- O4 Sr1 W1 in No. 14: DFT (r2SCAN) electron mass (at 8° from [10−1]) 1.3 m_e, electron mass (at 7° from [101]) 4.5 m_e, electron mass (along b) 4.6 m_e